Q: What does r2SCAN+U give for CrP4O12 in C2/c?
A: The spin polarisation of current is 100 %.

Q: What does r2SCAN+U give for Ni3Nb(PO4)4 in Pm?
A: The spin polarisation of current is 100 %.